Computed values

| Formula | Symmetry | System | Functional | Surface IP (HSE06, most stable facet) [eV] | Surface electron affinity (EA) from the HSE06 hybrid functional [eV] |
|---|---|---|---|---|---|
| TiCr2O8 | C2/m, #12 | (001) face | HSE06, as a correction to r2SCAN+rVV10 | 9.42 | 6.68 |